DFT results

SrNi₄Si in Pmma by r²SCAN → formation energy per atom -0.29 eV/atom
W₅Mo₄ in C2/m by r²SCAN → real part of the dielectric function at 633 nm 4.8, imaginary part of the dielectric constant at a wavelength of 633 nm 30
V₃Mo₃Si₂ in R32 by LAK → calculated bandgap energy 0.00 eV
LiSi in I41/a, electrons by HSE06+SOC → maximum power factor divided by relaxation time at 300 K with a Seebeck coefficient magnitude of at least 100 μV/K 12 ×10¹⁰ W/(m K² s)
Sr₂CmOsO₆ in P2₁/c by r²SCAN shifted to the HSE06 gap → refractive index in the long-wavelength limit 2.25, ε_inf 5.05, real part of the complex refractive index at 589 nm 2.42, optical birefringence (λ → ∞) 0.009, birefringence at 589 nm 0.021, direct optical absorption onset E_onset at 1 μm⁻¹ 2.59 eV
LaIr₂Al₃ in C2/m by r²SCAN → width of the energy range where the principal components of Re ε differ in sign 0.00 eV, avg. Im ε_inter for λ from 800 to 2500 nm 47
RuNi₅Cu₂ in P6̄m2, at 10 gigapascals by SOGGA → net magnetization 0.35 μB per atom
mercury(I) tellurite (Hg₂TeO₃) in Pma2 by r²SCAN+rVV10 → E_nonpolar − E_polar 16.7 meV atom⁻¹